Computed values

EAM (force field) gives Ni₅Pd in P6̄2m a unit-cell volume (6 atoms) of 70.40 Å³.
r²SCAN gives Al₃Ni₂Y in P6/mmm a unit-cell volume of 94.08 Å³ and a number of formula units Z of 1.
r²SCAN predicts that Aurivillius-phase Ta₂Bi₂CaO₉ in Cmc2₁ has a unit-cell volume (Z = 4) of 749.3 Å³.
GGA-PBE gives BaKSiP₂ in Fmmm a unit-cell volume (40 atoms) of 1186 Å³.